Simulation summary

As measured, SrCu2O2 (I41/amd) has a band gap of 3.3 eV (298 K) and a band gap of 3.3 eV (tetragonal, direct). We ran HSE06 on SrCu2O2 (space group I41/amd) and found that its calculated smallest direct gap is 3.18 eV and its bandgap calculated with spin–orbit coupling (SOC) is 3.13 eV. We ran r2SCAN on YRu2O6 (space group #162) and found that its calculated smallest direct gap is 0.20 eV. Experimentally, SrS (Fm-3m) has a smallest direct gap of 4.83 eV (NaCl type, single crystal, 2 K, direct gap at X point). We ran revPBE+D3 on rock-salt strontium sulphide (space group #225) and found that its calculated smallest direct gap is 3.00 eV. When RbRh4O8 (space group #12) is calculated with HSE06, the calculated smallest direct gap is 0.14 eV. We ran HSE06 on NaEuO2 (space group #15) and found that its calculated smallest direct gap is 3.12 eV. When Ac2MgHfO6 (space group #14) is calculated with r2SCAN, the calculated smallest direct gap is 5.44 eV and the bandgap calculated with spin–orbit coupling (SOC) is 5.33 eV. We ran HSE06 on CsAmPS4 (space group #11) and found that its calculated smallest direct gap is 1.46 eV. When SmPtGeBr7 (space group #12) is calculated with r2SCAN+rVV10 (remark: 4f levels left out), the calculated smallest direct gap is 1.10 eV. We ran HSE06 on MgCrCl4 (space group #15) and found that its calculated smallest direct gap is 3.33 eV. We ran HSE06 on SrMg2Br6 (space group #162) and found that its calculated smallest direct gap is 5.48 eV, its bandgap calculated with spin–orbit coupling (SOC) is 5.35 eV and its calculated minimum direct band gap with spin-orbit coupling is 5.35 eV. We ran HSE06 on CdMnH2Cl8 (space group #12) and found that its calculated smallest direct gap is 1.98 eV. We ran r2SCAN+rVV10 on Tl2SrHgBr6 (space group #146) and found that its calculated smallest direct gap is 2.79 eV and its bandgap calculated with spin–orbit coupling (SOC) is 2.58 eV. When ErBiI6 (space group #5) is calculated with HSE06 (remark: 4f levels left out), the calculated smallest direct gap is 3.68 eV. We ran HSE06 on C7H6O3S (space group #14) and found that its calculated smallest direct gap is 3.40 eV and its bandgap calculated with spin–orbit coupling (SOC) is 3.40 eV. We ran HSE06 on Li2BiNpSe4 (space group #10) and found that its calculated smallest direct gap is 1.45 eV. We ran HSE06 on NaMg2NpO6 (space group #146) and found that its calculated smallest direct gap is 3.14 eV, its bandgap calculated with spin–orbit coupling (SOC) is 2.80 eV and its calculated minimum direct band gap with spin-orbit coupling is 2.82 eV. When Ba2ErPuO6 (space group C2/m) is calculated with HSE06 (remark: 4f levels left out), the calculated smallest direct gap is 3.15 eV. Experimentally, RuP2 (Pnnm) has a density of 6.261 g/cm³ (x-ray). We ran HSE06 on marcasite-type RuP2 (space group Pnnm) and found that its calculated smallest direct gap is 1.80 eV, its theoretical density is 6.32 g/cm³ and its formation energy with respect to competing phases is -86 meV atom⁻¹. When BaGa2O4 (space group P21/m) is calculated with HSE06, the calculated smallest direct gap is 4.93 eV and the bandgap calculated with spin–orbit coupling (SOC) is 4.91 eV. In experiments on TlVO3 (Pbcm), the density is 6.09 g/cm³ (290 K). When TlVO3 (thallium(I) metavanadate) (space group #57) is calculated with HSE06, the calculated smallest direct gap is 4.44 eV, the theoretical density is 5.73 g/cm³ and the formation energy with respect to competing phases is -6 meV atom⁻¹. We ran GW (G0W0@r2SCAN) on BaFeF4 (space group Cmc21) and found that its calculated smallest direct gap is 5.23 eV, its bandgap calculated with spin–orbit coupling (SOC) is 5.23 eV, its quasiparticle weight at the valence band maximum is 0.73 and its quasi-particle pole strength at the conduction band bottom is 0.81. When LuBiO4 (space group P4/nbm) is calculated with HSE06, the calculated smallest direct gap is 2.18 eV and the bandgap calculated with spin–orbit coupling (SOC) is 2.16 eV. When Zn2MoO4(TeO3) (space group P21) (on the r2SCAN structure) is calculated with G0W0@r2SCAN, the calculated smallest direct gap is 5.78 eV. When Y2SnTe4 (space group C2/m) is calculated with HSE06, the calculated smallest direct gap is 1.41 eV.